Computed values

* potassium silver magnesium chloride K3AgMgCl6 (R-3m, No. 166): r2SCAN+rVV10 distance to the convex hull 72 meV per atom, cohesive energy of the solid 3.35 eV/atom, density 2.48 g/cc
* potassium bismuth chloride KBiCl4 (C2/c, No. 15): r2SCAN+rVV10 distance to the convex hull 54 meV per atom, cohesive energy of the solid 3.03 eV/atom, density 3.24 g/cc, formation energy with SOC -1.507 eV/atom
* MoO2Br2 (Pmm2): r2SCAN+rVV10 distance to the convex hull 33 meV per atom, cohesive energy of the solid 4.32 eV/atom, density 3.84 g/cc
* Ba3CrSn2O9 (C2/m): r2SCAN+U distance to the convex hull 55 meV per atom, density 6.98 g/cc, formation energy with SOC -2.530 eV/atom
* Sr2Sn(OH)8 (P2_1/c, No. 14): r2SCAN+rVV10 distance to the convex hull 38 meV per atom, cohesive energy of the solid 4.28 eV/atom, density 3.77 g/cc, formation energy with SOC -1.708 eV/atom
* HgGaSeBr (P3m1): r2SCAN+rVV10 distance to the convex hull 69 meV per atom, cohesive energy of the solid 2.54 eV/atom, density 6.20 g/cc, formation energy with SOC -0.530 eV/atom
* PuP2IO8 (C2/m, No. 12): r2SCAN distance to the convex hull 65 meV per atom, cohesive energy of the solid 5.07 eV/atom, density 4.05 g/cc, formation energy with SOC -2.258 eV/atom
* RbBiGeSe3 (P2_1/m, No. 11): r2SCAN+rVV10 distance to the convex hull 39 meV per atom, cohesive energy of the solid 3.26 eV/atom, density 5.34 g/cc, formation energy with SOC -0.619 eV/atom